erbium monosilicide in Cmcm was studied in r2SCAN, with faces that a learned potential relaxed and DFT didn't, where its formation energy of a 5 nm nanoparticle from MLIP-relaxed slabs (no DFT relaxation) equals -0.657 eV atom⁻¹.